{"formula": "Mn2O3F", "sg": "Cmcm, no. 63", "xc": "r²SCAN+U", "total magnetic moment [μB per formula unit]": 7.00}
{"formula": "CsAgCl2", "sg": "I-4m2", "xc": "HSE06", "total magnetic moment [μB per formula unit]": 0.00}
{"formula": "V(O2)F3", "sg": "Cmcm", "xc": "r²SCAN+U+rVV10", "total magnetic moment [μB per formula unit]": 0.00}
{"formula": "CaCdO2", "sg": "R-3m, no. 166", "xc": "r²SCANh", "total magnetic moment [μB per formula unit]": 0.00}
{"formula": "TiSiN2", "sg": "Pmma, no. 51", "xc": "r²SCAN", "total magnetic moment [μB per formula unit]": 0.00}
{"formula": "K2TlCo8Te8", "sg": "P4/mmm, no. 123", "xc": "r²SCAN", "total magnetic moment [μB per formula unit]": 0.00}
{"formula": "WNi5Ir6", "sg": "Immm, no. 71", "xc": "r²SCAN", "total magnetic moment [μB per formula unit]": 1.46}
{"formula": "Ca3Ti2O7", "sg": "Cmc21", "xc": "r²SCANh", "total magnetic moment [μB per formula unit]": 0.00}
{"formula": "Rb2TlAgS2", "sg": "C2", "xc": "r²SCAN", "total magnetic moment [μB per formula unit]": 0.00}
{"formula": "MoNi4Pd", "sg": "F-43m", "xc": "r²SCAN", "total magnetic moment [μB per formula unit]": 1.08}
{"formula": "MnCoP", "sg": "Pnma, no. 62", "xc": "LDA", "total magnetic moment [μB per formula unit]": 2.80}
{"formula": "Ca4RhAu15Pb4", "sg": "R3m, no. 160", "xc": "r²SCAN", "remark": "the magnetic order is undecided", "total magnetic moment [μB per formula unit]": 0.49}
{"formula": "Co4Ni8Cu", "sg": "C2/m, no. 12", "xc": "r²SCAN", "total magnetic moment [μB per formula unit]": 13.43}
{"formula": "Re2Si", "sg": "Fddd, no. 70", "xc": "r²SCAN", "total magnetic moment [μB per formula unit]": 0.00}
{"formula": "Li17Ag3Sn6", "sg": "P31m, no. 157", "xc": "r²SCAN+rVV10", "total magnetic moment [μB per formula unit]": 0.00}
{"formula": "MgSi(OH)6", "sg": "R3", "xc": "r²SCAN+rVV10", "total magnetic moment [μB per formula unit]": 0.00}
{"formula": "lead iodate", "sg": "Aea2, no. 41", "xc": "PBE", "total magnetic moment [μB per formula unit]": 0.00}
{"formula": "Ba2Mn4Pb3Ge", "sg": "Amm2", "xc": "r²SCAN", "remark": "not the ground state", "total magnetic moment [μB per formula unit]": 16.18}
{"formula": "manganese telluride", "sg": "P4_2/mnm, no. 136", "xc": "PBEsol", "remark": "not the ground state", "total magnetic moment [μB per formula unit]": 4.91}
{"formula": "Y5SnS4", "sg": "I4/m, no. 87", "xc": "r²SCAN+rVV10", "total magnetic moment [μB per formula unit]": 0.00}
{"formula": "Ga2SiF6", "sg": "P-3m1, no. 164", "xc": "r²SCAN+rVV10", "total magnetic moment [μB per formula unit]": 0.00}
{"formula": "YZrSb", "sg": "P4/nmm, no. 129", "xc": "PBE", "total magnetic moment [μB per formula unit]": 0.00}
{"formula": "Cs2Re2S5", "sg": "R-3c, no. 167", "xc": "r²SCAN+rVV10", "total magnetic moment [μB per formula unit]": 0.00}
{"formula": "CdFeF4", "sg": "C2/c, no. 15", "xc": "r²SCAN+U", "remark": "the magnetic order is undecided", "total magnetic moment [μB per formula unit]": 4.00}